Within r2SCAN, Ga$_4$PtRh (space group P4/mmm) is found to have a real relative permittivity (n² − k²) at 633 nm of -13 and an imaginary dielectric function ε$_2$(633 nm) of 5.5.
InPt$_2$Ba$_5$ (space group Immm) was studied in r2SCAN, where its real relative permittivity (n² − k²) at 633 nm equals -2.7 and its imaginary dielectric function ε$_2$(633 nm) equals 6.9.
V$_2$ScO$_4$ (space group I4$_1$/amd) was studied in r2SCAN+U, where its real relative permittivity (n² − k²) at 633 nm equals 4.6 and its imaginary dielectric function ε$_2$(633 nm) equals 0.06.
CuRu$_2$La$_3$ (space group P4/mmm) was studied in r2SCAN, where its real relative permittivity (n² − k²) at 633 nm equals 0.33 and its imaginary dielectric function ε$_2$(633 nm) equals 23.
Within r2SCAN, PdNiY$_4$ (space group C2/c) is found to have a real relative permittivity (n² − k²) at 633 nm of -2.6 and an imaginary dielectric function ε$_2$(633 nm) of 13.
Ga$_2$Mg$_5$ (space group Ibam) was studied in r2SCAN, where its real relative permittivity (n² − k²) at 633 nm equals -26 and its imaginary dielectric function ε$_2$(633 nm) equals 41.
InNi$_2$La$_4$Ge$_4$ (space group C2/m) was studied in r2SCAN, where its real relative permittivity (n² − k²) at 633 nm equals 2.4 and its imaginary dielectric function ε$_2$(633 nm) equals 21.
Rh$_4$RaO$_8$ (space group R$\bar{3}$m) was studied in r2SCAN, where its real relative permittivity (n² − k²) at 633 nm equals 4.8 and its imaginary dielectric function ε$_2$(633 nm) equals 0.48.
Within r2SCAN, IrRu (space group P$\bar{6}$m2) is found to have a real relative permittivity (n² − k²) at 633 nm of 1.7 and an imaginary dielectric function ε$_2$(633 nm) of 44.
Rh$_9$Y$_3$Si$_2$Sb$_3$ (space group P$\bar{6}$2m) was studied in r2SCAN, where its real relative permittivity (n² − k²) at 633 nm equals 2.1 and its imaginary dielectric function ε$_2$(633 nm) equals 19.
ScP$_2$S$_6$ (space group R3) was studied in r2SCAN+rVV10, where its real relative permittivity (n² − k²) at 633 nm equals 5.0 and its imaginary dielectric function ε$_2$(633 nm) equals 0.71.
PdBa$_2$O$_4$ (space group I4/mmm) was studied in r2SCAN, where its real relative permittivity (n² − k²) at 633 nm equals 1.5 and its imaginary dielectric function ε$_2$(633 nm) equals 4.2.
AlGa$_3$Cu$_4$Sc$_2$ (space group P$\bar{4}$m2) was studied in r2SCAN, where its real relative permittivity (n² − k²) at 633 nm equals -4.1 and its imaginary dielectric function ε$_2$(633 nm) equals 11.
Pd2RhGe (space group Fmmm) was studied in r2SCAN, where its real relative permittivity (n² − k²) at 633 nm equals -1.8 and its imaginary dielectric function ε$_2$(633 nm) equals 28.
Within r2SCAN, SnInCa$_2$ (space group Fm$\bar{3}$m) is found to have a real relative permittivity (n² − k²) at 633 nm of -9.1 and an imaginary dielectric function ε$_2$(633 nm) of 10.
Sc$_3$CO$_2$ (space group Immm) was studied in r2SCAN, where its real relative permittivity (n² − k²) at 633 nm equals 1.9 and its imaginary dielectric function ε$_2$(633 nm) equals 1.1.
Ni2CuZn (space group P4/mmm) was studied in r2SCAN, where its real relative permittivity (n² − k²) at 633 nm equals -6.4 and its imaginary dielectric function ε$_2$(633 nm) equals 19.
Within r2SCAN, CaMgAgZn2 (space group Imm2) is found to have a real relative permittivity (n² − k²) at 633 nm of -19 and an imaginary dielectric function ε$_2$(633 nm) of 6.3.
Sm2Ir3Ge5 (space group Ibam) was studied in r2SCAN, where its real relative permittivity (n² − k²) at 633 nm equals 6.4 and its imaginary dielectric function ε$_2$(633 nm) equals 14.
Ir$_4$VMg$_3$ (space group P4/mmm) was studied in r2SCAN, where its real relative permittivity (n² − k²) at 633 nm equals 9.2 and its imaginary dielectric function ε$_2$(633 nm) equals 28.
Ni$_3$La$_2$Si$_2$ (space group C2/m) was studied in r2SCAN, where its real relative permittivity (n² − k²) at 633 nm equals -1.6 and its imaginary dielectric function ε$_2$(633 nm) equals 20.
Within r2SCAN, InZn$_4$Sr$_5$ (space group P4/mmm) is found to have a real relative permittivity (n² − k²) at 633 nm of -7.7 and an imaginary dielectric function ε$_2$(633 nm) of 13.
Mo$_{15}$Ti (space group Cmmm) was studied in r2SCAN, where its real relative permittivity (n² − k²) at 633 nm equals -0.72 and its imaginary dielectric function ε$_2$(633 nm) equals 32.
Within r2SCAN, ZnRhSc (space group P$\bar{6}$2m) is found to have a real relative permittivity (n² − k²) at 633 nm of 0.15 and an imaginary dielectric function ε$_2$(633 nm) of 12.
Within r2SCAN+U, Mn$_7$YO$_{12}$ (space group Im$\bar{3}$) is found to have a real relative permittivity (n² − k²) at 633 nm of 0.99 and an imaginary dielectric function ε$_2$(633 nm) of 1.2.
Ni2Cu8Zn (space group C2/m) was studied in r2SCAN, where its real relative permittivity (n² − k²) at 633 nm equals -11 and its imaginary dielectric function ε$_2$(633 nm) equals 16.
Within r2SCAN, Al$_3$Pd$_2$Mg$_2$ (space group C2/m) is found to have a real relative permittivity (n² − k²) at 633 nm of -3.8 and an imaginary dielectric function ε$_2$(633 nm) of 20.
Within r2SCAN, GaZn$_4$ (space group C2/m) is found to have a real relative permittivity (n² − k²) at 633 nm of -19 and an imaginary dielectric function ε$_2$(633 nm) of 36.
In$_3$PtMg$_3$ (space group P6$_3$/mmc) was studied in r2SCAN, where its real relative permittivity (n² − k²) at 633 nm equals -17 and its imaginary dielectric function ε$_2$(633 nm) equals 28.
Within r2SCAN, Ni$_5$Fe (space group Cmmm) is found to have a real relative permittivity (n² − k²) at 633 nm of -11 and an imaginary dielectric function ε$_2$(633 nm) of 29.
Within r2SCAN, Ir$_4$Mg$_8$La (space group I4/mmm) is found to have a real relative permittivity (n² − k²) at 633 nm of -0.86 and an imaginary dielectric function ε$_2$(633 nm) of 12.
Ga$_2$PdY (space group Cmcm) was studied in r2SCAN, where its real relative permittivity (n² − k²) at 633 nm equals -1.5 and its imaginary dielectric function ε$_2$(633 nm) equals 18.